With optB86b-vdW, we obtain for ordered WSe₁.₅S₀.₅ (space group #187) a unit-cell volume (12 atoms) of 239.3 Å³.
With r²SCAN, we obtain for Nb₈Ni₃Pd (space group #12) a unit-cell volume of 378.2 Å³ and a number of atoms in the cell of 24.
With r²SCAN, we obtain for Ag₂GeS₃ (space group #36) a unit-cell volume of 536.9 Å³, a number of atoms in the cell of 24 and a volume per atom of 22.37 Å³.
With MACE-MPA-0 (machine-learned potential), we obtain for CuMg₄Se₅ (space group #71) a unit-cell volume of 405.6 Å³ and a number of atoms in the cell of 20.
Calculations on FeSi₂Ti₂ (space group #127) with r²SCAN (remark: doubtful) yield a unit-cell volume of 140.3 Å³ and a number of formula units Z of 2.
With PET-OMat-S (machine-learned potential), we obtain for AuB₄Ba₂Pt₂Rh (space group #21) a unit-cell volume (20 atoms) of 368.8 Å³.
With HSEsol, we obtain for Ge₂Si₄Ti₂V (space group #21) a unit-cell volume of 245.6 Å³, a number of formula units Z of 2 and a volume per atom of 13.65 Å³.
With r²SCAN, we obtain for In₃LiNa₂Nb₃Rh₃ (space group #44) a unit-cell volume (Z = 2) of 398.6 Å³.
With r²SCAN, we obtain for Ca₂CuNi₃ (space group #166) a unit-cell volume (hexagonal axes, 18 atoms) of 277.6 Å³.
With PBEsol, we obtain for LuTaN2O (space group Ima2) a unit-cell volume (Z = 4) of 240.3 Å³.
Calculations on N₄TiZr₃ (space group #139) with PBE yield a unit-cell volume of 185.5 Å³ and a number of formula units Z of 2.
Calculations on Ce (space group Cmcm) with LDA yield a unit-cell volume (4 atoms) of 91.12 Å³.
With r2SCAN+rVV10, we obtain for KNi₂O₄ (space group #59) a unit-cell volume of 343.3 Å³, a number of atoms in the cell of 28 and a volume per atom of 12.26 Å³.
Calculations on Mg₇Zn₃ (space group #186) with r²SCAN yield a unit-cell volume of 403.2 Å³ and a number of formula units Z of 2.
Calculations on laurite (RuS₂) with r²SCAN yield a unit-cell volume (Z = 4) of 178.7 Å³.
Calculations on Co₄Mo₂NbTa (space group #115) with PET-OMat-S (machine-learned potential) yield a unit-cell volume (8 atoms) of 109.4 Å³.
Calculations on Hf₃N₄Ti (space group #65) with r2SCAN+rVV10 yield a unit-cell volume of 176.4 Å³, a number of formula units Z of 2 and a volume per atom of 11.02 Å³.
Calculations on α-NaO₃V with revPBE yield a unit-cell volume of 631.6 Å³, a number of atoms in the cell of 40 and a volume per atom of 15.79 Å³.
Calculations on WHfSSe3 (space group P3m1) with PBE+D3(BJ) yield a unit-cell volume (Z = 1) of 127.2 Å³.
Calculations on rock-salt CoH with PET-OMat-S (machine-learned potential) yield a unit-cell volume of 50.54 Å³, a number of formula units Z of 4 and a volume per atom of 6.318 Å³.
With r2SCAN+rVV10, we obtain for ZnWS4 (space group C2/c) a unit-cell volume (Z = 4) of 519.9 Å³.
With PET-OMat-S (machine-learned potential), we obtain for Ge₄HfSi₄Ti₂Zr (space group #3) a unit-cell volume (12 atoms) of 195.8 Å³.
Calculations on CSe₂ (space group #205) with rev-vdW-DF2 yield a unit-cell volume (12 atoms) of 353.6 Å³ and a volume per atom of 29.47 Å³.
With r2SCAN+rVV10, we obtain for hexagonal BaO₃Tc a unit-cell volume (Z = 6) of 402.0 Å³ and a volume per atom of 13.40 Å³.